Simulation summary

Ba2YTiO6 (Fm-3m)
functional: DFT-HSE06
computed band gap in one spin channel: 5.14 eV